Ca5MgCu2 (#71) was studied in r²SCAN, where its interband ε2 at 3 eV equals 2.6 and its interband ε2 at 5 eV equals 2.7.
Within r²SCAN, ZrCu4Zn5 (#123) is found to have a D(EF) of 0.37 per eV per atom.
Cs2KRhH6 (#225) was studied in MACE-MPA-0 (machine-learned potential), where its E_f equals -0.34 eV atom⁻¹.
Within r²SCAN, wurtzite MgSe (P63mc) is found to have an E_f of -1.48 eV atom⁻¹. Experimentally, MgSe (phase not stated) has a formation enthalpy of -272.9 kJ/mol.
Ru2TeSe3 (Pm) was studied in r2SCAN+rVV10, where its nearest-neighbour bond length d(Ru–Se) equals 2.37 Å and its nearest-neighbour bond length d(Ru–Te) equals 2.66 Å.
Within r²SCAN, NiCrTiS4 (Imma) is found to have a μ0M of 0.19 T and a spin polarisation at the Fermi level of 76 %.
Within DSH, Mg3SSe2 (#71) is found to have a calculated Eg (direct) of 3.268 eV.
NiRh2 (Immm) was studied in r²SCAN, where its interband ε2 at 0.5 eV equals 201, its interband ε2 at 0.75 eV equals 108, its interband ε2 at 1 eV equals 74, its interband ε2 at 1.25 eV equals 63, its interband ε2 at 1.5 eV equals 53 and its interband ε2 at 2 eV equals 31.
Within r²SCAN, SmPdAs (P63mc) is found to have a reflection dip wavelength λ_dip of 430 nm and a dip reflectance of 37 %.
Within HSE06 with spin–orbit coupling, electrons in the conduction band of As2Se2S (#12) is found to have a S at carrier concentration 1e+18 cm⁻³ and T = 600 K of -507 uV/K, a S at carrier concentration 1e+19 cm⁻³ and T = 600 K of -311 uV/K, a S at carrier concentration 1e+20 cm⁻³ and T = 600 K of -135 uV/K and a S at carrier concentration 1e+21 cm⁻³ and T = 600 K of -52 uV/K.
PaCl3 (Cmcm) was studied in HSE, where its calculated energy band gap of an isolated layer equals 1.61 eV.
the LuMg(110)/AlN(11-20) interface was studied in r2SCAN+rVV10 (remark: this method failed a lab check: work of separation), where its ideal work of separation equals 2.12 J/m².
Within r2SCAN+U, BaFeTeO6 (#149) (remark: Force constants that were fitted to randomly displaced supercells do give a clearly imaginary mode, which these waves may have missed) is found to have a highest phonon frequency ω_max of 715 cm-1, an ωLO,max at Γ of 714 cm-1, a first moment of the normalized phonon density of states of 357 cm-1, a Debye temperature θD from the average phonon frequency of 685 K, a widest phononic band gap of 17 cm-1 and a zero-point energy of 66.4 meV per atom.
BaCa4Ag5 (#123) was studied in r²SCAN, where its 5p-projected electron count per Ba site in the occupied bands equals 6.0, its band center ε_5p − EF of occupied Ba states equals -14.30 eV, its 4d-projected electron count per Ag site in the occupied bands equals 9.9 and its band center ε_4d − EF of occupied Ag states equals -5.01 eV.
SrRuGa4 (#51) was studied in r²SCAN, where its reflection dip wavelength λ_dip equals 670 nm and its dip reflectance equals 47 %.
SnAs4Se7 (#164) was studied in r2SCAN+rVV10, where its harmonic mean of the directional hole effective masses equals 0.313 mₑ.
K2Ag (P6/mmm) was studied in r²SCAN, where its bare Drude plasma energy equals 3.57 eV, its minimum unscreened ħω_p over polarizations equals 3.48 eV, its plasmonic quality factor −ε1/ε2 at 633 nm equals 0.52 and its solar absorptance at zero transmittance equals 44 %.
Ca3Mg7Pd4 (#12) was studied in r²SCAN, where its mean atoms-in-molecules (AIM) charge on Ca equals 1.35 e, its mean atoms-in-molecules (AIM) charge on Mg equals 1.21 e and its mean atoms-in-molecules (AIM) charge on Pd equals -3.13 e.
Within r²SCAN, RbAu2Pb2 (C2/m) is found to have a minimum Au–Au interatomic distance of 2.87 Å, a nearest-neighbour bond length d(Au–Pb) of 2.89 Å and a nearest-neighbour bond length d(Rb–Au) of 3.47 Å.
a GaSe/Sb2Te3 van der Waals heterostructure was studied in r2SCAN+rVV10, where its interlayer adhesion energy equals 13.30 meV Å⁻², its d_int equals 3.559 Å and its potential step due to the interface dipole equals -0.036 eV.
Ga4AlAs4N (P1) was studied in r²SCAN (remark: doubtful), where its mean electronic dielectric constant ε∞ equals 10.55 and its polarization-averaged long-wavelength refractive index equals 3.248.
CaRu(BO3)2 (#148) was studied in r²SCAN, where its nearest-neighbour bond length d(B–O) equals 1.38 Å, its nearest-neighbour bond length d(Ru–O) equals 2.00 Å and its nearest-neighbour bond length d(Ca–O) equals 2.36 Å.
Within r²SCAN, the (001) surface of Eu2Rh5B4 (Fmmm) (ending in 3 Rh over 2 B) is found to have a workfunction of 4.27 eV.
Within r2SCAN+U, CuFeAu2O6 (#15) is found to have a nearest-neighbour bond length d(Cu–O) of 1.92 Å, a nearest-neighbour bond length d(Fe–O) of 1.92 Å and a nearest-neighbour bond length d(Au–O) of 1.95 Å.
Within r²SCAN, SrCa4InAl5 (P-6m2) is found to have a reflection dip wavelength λ_dip of 670 nm and a dip reflectance of 53 %.
Within r2SCAN+rVV10, Pb6LaO7Cl (#12) is found to have a nearest-neighbour bond length d(Pb–O) of 2.16 Å, a nearest-neighbour bond length d(La–O) of 2.52 Å and a nearest-neighbour bond length d(Pb–Cl) of 3.15 Å.
N_S in Ag2BeSnS4 (#82) was studied in r2SCAN with HSE06 band edges, where its ε(0/-1) − Ev equals 0.76 eV and its Ec − ε(0/-1) equals 1.32 eV.
the DyTaN2(010) surface (#62) was studied in r²SCAN, where its workfunction equals 3.47 eV.
HfZrMnRh (#99) was studied in r²SCAN, where its R at λ = 450 nm equals 55 %, its R at λ = 550 nm equals 50 %, its R at λ = 633 nm equals 51 % and its R at λ = 650 nm equals 52 %.
Within r²SCAN, PtAu2AgIn2 (#160) (under an applied pressure of 4.5 GPa) is found to have an average volume per atom of 20.4 Å^3/atom.
Within r²SCAN, Sr2Rh3PdAs4 (P-4m2) is found to have a bulk modulus B of 112 GPa.
Within r²SCAN, YRuAl5 (#123) is found to have an average volume per atom of 18.1 Å^3/atom.